With r²SCAN, we obtain for Mg2PtSi in P6_3/mmc, no. 194 a highest phonon energy ħω_max of 51 meV. Calculations on Ba3Nb2O7 in I4/mmm, no. 139 with r²SCAN yield a highest phonon energy ħω_max of 83 meV. Calculations on NiCu2Zn in P4/mmm, no. 123 with r²SCAN yield a highest phonon energy ħω_max of 33 meV. With PBEsol with spin–orbit coupling, we obtain for WAl5 in P6_322, no. 182 a highest phonon energy ħω_max of 51 meV. Calculations on Hf6NiSb2 in P-62m, no. 189 with r²SCAN yield a highest phonon energy ħω_max of 30 meV.